DFT results

CuInSnGeAs4 (I-4) by r2SCAN → heat of formation -0.1 eV atom⁻¹
cubic Dy2O3 by optB86b-vdW → heat of formation -3.8 eV atom⁻¹; vs lab value: formation enthalpy = -1863.6 kJ/mol
Cs2DyAg3Te4 (Pnma) by r2SCAN+rVV10 → heat of formation -0.9 eV atom⁻¹
Rb2YbCuCl6 (Fm-3m) by r2SCAN+rVV10 → heat of formation -2.1 eV atom⁻¹
YAH (YAlO3) by BLYP → heat of formation -3.4 eV atom⁻¹; vs lab value: YAlO3 (perovskite, Pnma): formation enthalpy = -1813.4 kJ/mol (298 K)
ordered Mg0.75Zn0.25Pd (I4/mmm) by r2SCAN → heat of formation -0.7 eV atom⁻¹
Ti4GaSiN2 (P-6m2) by MS2 (remark: doubtful: it includes the strain energy of another functional's geometry) → heat of formation -1.2 eV atom⁻¹
ZrTa5C4 (P3m1) by MS1 → heat of formation -0.3 eV atom⁻¹
Ba2TlTaO6 (Fm-3m) by r2SCAN → heat of formation -2.7 eV atom⁻¹
FeNiGa (F-43m) by r2SCAN → heat of formation 0.0 eV atom⁻¹
rutile MnF2 (P42/mnm) by PBEsol → heat of formation -2.2 eV atom⁻¹; vs lab value: formation enthalpy = -189 kcal/mol (298 K)
Lu2O3 (Ia-3) by revPBE → heat of formation -3.4 eV atom⁻¹; vs lab value: formation enthalpy = -448.9 kcal/mol (body-centred cubic, 298.15 K)